Computed values

| formula | symmetry | functional | remark | result | measured |
|---|---|---|---|---|---|
| triclinic Li₂AgPtCl₈ | P1̄ | r2SCAN | - | energy above hull (E_hull) 56 meV/atom; cohesive energy 2.90 eV per atom; calculated density 3.52 g cm⁻³; DFT+SOC formation energy -1.069 eV per atom | - |
| orthorhombic SrHo₂S₄ | Pnma | r2SCAN | 4f levels left out | energy above hull (E_hull) 0.0 meV/atom; calculated density 5.34 g cm⁻³ | density 5.37 g/cm³ (CaFe2O4 type, X-ray density) |
| monoclinic C₈H₄Cu₂IN₅ | C2/c | r2SCAN+rVV10 | - | energy above hull (E_hull) 275 meV/atom; cohesive energy 5.12 eV per atom; calculated density 2.87 g cm⁻³; DFT+SOC formation energy 0.117 eV per atom | - |
| rhombohedral La₂ZnPtO₆ | R3̄ | r2SCAN | - | energy above hull (E_hull) 12 meV/atom; cohesive energy 5.65 eV per atom; calculated density 8.41 g cm⁻³; DFT+SOC formation energy -2.457 eV per atom | - |
| Na4IrO4 | I4/m | r2SCAN | - | energy above hull (E_hull) 0.0 meV/atom; cohesive energy 3.97 eV per atom; calculated density 4.87 g cm⁻³; DFT+SOC formation energy -1.443 eV per atom | - |
| triclinic C₁₃H₁₉N₅O₃ | P1̄ | r2SCAN+rVV10 | - | energy above hull (E_hull) 154 meV/atom; cohesive energy 4.68 eV per atom; calculated density 1.39 g cm⁻³ | - |
| monoclinic Na₄AlSbO₆ | C2 | r2SCAN | - | energy above hull (E_hull) 20 meV/atom; cohesive energy 4.43 eV per atom; calculated density 4.26 g cm⁻³; DFT+SOC formation energy -2.135 eV per atom | - |
| triclinic Cu₂NiMn₃(PO₄)₆ | P1 | r2SCAN+U | - | energy above hull (E_hull) 65 meV/atom; calculated density 3.72 g cm⁻³ | - |
| triclinic CuTi₃V₂(PO₄)₆ | P1 | r2SCAN+U | - | energy above hull (E_hull) 68 meV/atom; calculated density 3.34 g cm⁻³ | - |
| rhombohedral Mn₃VCl₈ | R3̄m | r2SCAN+U+rVV10 | - | energy above hull (E_hull) 0.0 meV/atom; calculated density 3.07 g cm⁻³ | - |
| trigonal Rb₃Bi₂Cl₉ | P321 | r2SCAN+rVV10 | - | energy above hull (E_hull) 34 meV/atom; cohesive energy 3.11 eV per atom; calculated density 3.66 g cm⁻³; DFT+SOC formation energy -1.664 eV per atom | - |
| monoclinic CHN₅O₃ | Cc | r2SCAN+rVV10 | - | energy above hull (E_hull) 694 meV/atom; cohesive energy 4.18 eV per atom; calculated density 2.06 g cm⁻³ | - |
| rhombohedral Tl₂YInBr₆ | R3 | r2SCAN+rVV10 | - | energy above hull (E_hull) 63 meV/atom; cohesive energy 3.41 eV per atom; calculated density 5.12 g cm⁻³; DFT+SOC formation energy -1.315 eV per atom | - |
| BaZnFe6O11 | R-3m | r2SCAN+U | - | energy above hull (E_hull) 10 meV/atom; calculated density 5.43 g cm⁻³ | density 5.46 g/cm³ (Y-type hexaferrite (Zn2Y), single crystal) |
| monoclinic Sr₄Ca₄Mn₇TiO₂₄ | Cm | r2SCAN+U | - | energy above hull (E_hull) 38 meV/atom; calculated density 5.11 g cm⁻³ | - |
| LuBr2Cl | C2/m | r2SCAN+rVV10 | - | energy above hull (E_hull) 4 meV/atom; cohesive energy 4.46 eV per atom; calculated density 4.87 g cm⁻³ | - |
| orthorhombic AgCrSnSe₂S₂ | Imm2 | r2SCAN | - | energy above hull (E_hull) 12 meV/atom; cohesive energy 3.54 eV per atom; calculated density 5.34 g cm⁻³; DFT+SOC formation energy -0.594 eV per atom | - |
| ZnMo2O4 | P-1 | r2SCAN+U | - | energy above hull (E_hull) 123 meV/atom; calculated density 5.97 g cm⁻³ | - |
| SrAg2Ta2O7 | Immm | r2SCAN | - | energy above hull (E_hull) 56 meV/atom; cohesive energy 6.06 eV per atom; calculated density 7.75 g cm⁻³; DFT+SOC formation energy -2.449 eV per atom | - |
| orthorhombic Bi₂Ga₂Cr₂O₉ | Pbam | r2SCAN+U | - | energy above hull (E_hull) 0.0 meV/atom; calculated density 6.83 g cm⁻³; DFT+SOC formation energy -1.944 eV per atom | - |
| orthorhombic Na₂YMoO₄(PO₄) | Ibca | r2SCAN | - | energy above hull (E_hull) 22 meV/atom; cohesive energy 5.63 eV per atom; calculated density 3.47 g cm⁻³ | - |
| tetragonal La₅Zn₂Si | I4/mcm | r2SCAN | - | energy above hull (E_hull) 36 meV/atom; cohesive energy 3.77 eV per atom; calculated density 6.21 g cm⁻³ | - |
| orthorhombic Ba₂Sr₅Ca₆ | Pbam | r2SCAN | - | energy above hull (E_hull) 90 meV/atom; cohesive energy 1.89 eV per atom; calculated density 2.25 g cm⁻³ | - |
| rhombohedral Gd₆PuO₁₂ | R3̄ | r2SCAN+U | - | energy above hull (E_hull) 0.0 meV/atom; calculated density 8.27 g cm⁻³ | - |